Simulation summary

r²SCAN gives Cu19La5P12 (space group P-62m, no. 189) a unit cell volume of 555.8 Å³, a number of atoms in the cell of 36 and a volume per atom of 15.44 Å³.